{"formula": "Be₂CaCS", "sg": "P3m1", "xc": "PET-OMat-S (machine-learned potential)", "volume of the unit cell [Å³]": 64.63, "number of atoms in the cell": 5}
{"formula": "Sc₂Si₄O₁₁", "sg": "P-1", "xc": "r²SCAN+rVV10", "volume of the unit cell (17 atoms) [Å³]": 242.1}